First-principles data

Cu14Sc14O37 in P1 by DFT (r2SCAN) → NN Cu–O separation 1.80 angstrom, NN Sc–O separation 2.04 angstrom
Hf2WNi in P4/mmm by DFT (r2SCAN) → ρλ figure of merit along the worst transport axis 14.2 ×10⁻¹⁶ Ω m²
ordered Mg0.2Hg0.8Te in I-4m2 by r2SCAN + spin-orbit coupling (remark: The undoped crystal's own electrons and holes change the coefficient by 10 μV/K or more up to 10¹⁹ per cm³ at 300 K, up to 10¹⁹ at 600 K and up to 10²⁰ at 900 K, and the second set's often at heavier doping and lower temperature too. Those values, of which some even have their sign reversed, hang on the gap, and on giving electrons and holes the same relaxation time. r2SCAN can close a real gap. HSE06 gives these bands a gap of 0.22 eV) → intrinsic Seebeck coefficient along the a axis at room temperature -75 μV K⁻¹, intrinsic Seebeck coefficient along the a axis at 600 K -66 μV K⁻¹, intrinsic Seebeck coefficient along the a axis at 900 K -60 μV K⁻¹, Sc (undoped, 300 K) -78 μV K⁻¹, Sc (undoped, 600 K) -91 μV K⁻¹, Sc (undoped, 900 K) -95 μV K⁻¹
Cr3Ni12Ga in P4/mmm by DFT (r2SCAN) → cell volume per atom 11.0 A^3/atom